Calculated properties

At the r2SCAN+U level, CrTiMoO6 (space group #14) shows a unit-cell volume of 376.6 Å³ and a number of atoms in the cell of 36.

According to r2SCAN+rVV10, YTe2S (space group #63) has a unit-cell volume of 427.8 Å³, a number of formula units Z of 4 and a volume per atom of 26.74 Å³.

According to MEAM (force field), Pt2Mo-type VNi2 (space group Immm) (remark: doubtful: it relaxed to a cell whose proportions differ from the given one's by over 8%) has a unit-cell volume (6 atoms) of 72.85 Å³.

At the r2SCAN+rVV10 level, AgGa(IO3)4 (space group #2) shows a unit-cell volume (Z = 2) of 508.3 Å³.

At the AM05 level, KNbO3 (space group #38) shows a unit-cell volume of 129.4 Å³ and a number of atoms in the cell of 10.

According to WC, antifluorite Rb2O (space group #225) has a unit-cell volume of 299.5 Å³ and a number of formula units Z of 4.

At the r2SCAN level, YbZnF4 (space group #88) shows a unit-cell volume (24 atoms) of 317.0 Å³ and a volume per atom of 13.21 Å³.

At the r2SCAN level, FeNiAs4 (space group #14) shows a unit-cell volume (12 atoms) of 190.2 Å³.